Simulation summary

[DFT-r2SCAN] K2CaPu3O12 (space group C2/m): hole mass along the b-axis = 31 m0, hole effective mass at 12° from the c axis = 33 m0
[r2SCAN+rVV10] Cs3RbK2H6 (space group C2/m): hole mass 25° off [10−1] = 0.63 m0, hole mass along the b-axis = 1.2 m0, hole mass 17° off [101] = 1.5 m0
[DFT-r2SCAN] Sr2Pb2HoCu3O8 (space group P21/c): hole mass along the b-axis = 0.37 m0, c-axis hole effective mass = 0.47 m0
[DFT-r2SCAN] Na2CeAg2S4 (space group C2/m): hole mass along the b-axis = 0.57 m0, hole effective mass at 10° from the c axis = 4.9 m0, hole mass 10° off the bc-plane normal = 16 m0
[r2SCAN+U] CaCrB3O7 (space group Cmme): c-axis hole effective mass = 2.9 m0, hole effective mass along [100] = 3.0 m0, hole mass along the b-axis = 6.4 m0
[DFT-r2SCAN] Sb2(PO4)3 (space group R-3): effective mass of holes in the a–b plane = 11 m0, c-axis hole effective mass = 26 m0
[DFT-r2SCAN] chalcopyrite-type LiPN2: effective mass of holes in the a–b plane = 1.5 m0, c-axis hole effective mass = 1.1 m0
[DFT-r2SCAN] CsCmO2 (space group P63/mmc): effective mass of holes in the a–b plane = 4.9 m0
[r2SCAN+U] CdMnO2Cl (space group P21/m): hole mass along the b-axis = 0.63 m0
[DFT-r2SCAN] RbBa2RuO5 (space group Immm): c-axis hole effective mass = 7.7 m0, hole effective mass along [100] = 8.2 m0, hole mass along the b-axis = 16 m0
[DFT-r2SCAN] RbCaPbF7 (space group Cmcm): hole mass along the b-axis = 8.0 m0, hole effective mass along [100] = 17 m0
[DFT-r2SCAN] CsTlV2O6 (space group C2/c): hole mass along the b-axis = 3.6 m0, hole effective mass along [100] = 4.7 m0, m_h* (⊥ ab plane) = 12 m0
[DFT-r2SCAN] NaCuH3 (space group P-1): hole effective mass at 5° from the a axis = 0.53 m0, hole mass 7° off [01−1] = 1.9 m0, hole mass 13° off [011] = 2.4 m0
[r2SCAN+rVV10] (CH3NH3)2NaRuBr6 (space group C2/m): hole mass along the b-axis = 3.0 m0, c-axis hole effective mass = 4.1 m0, hole effective mass along [100] = 4.8 m0
[r2SCAN+U] VMoO2 (space group Pc): hole effective mass at 2° from the c axis = 0.29 m0, hole mass along the b-axis = 2.4 m0, hole mass 2° off the bc-plane normal = 6.0 m0
[r2SCAN+rVV10] Rb2GeS3 (space group C2/m): hole mass along the b-axis = 2.1 m0, hole effective mass at 4° from the normal to the ab plane = 3.2 m0, hole effective mass at 4° from the a axis = 6.2 m0